crystal & space group & theory & net magnetic moment [μB per formula unit] \\
\hline
TiV2Pt & P42/mmc & DFT (r2SCAN) & 0.00 \\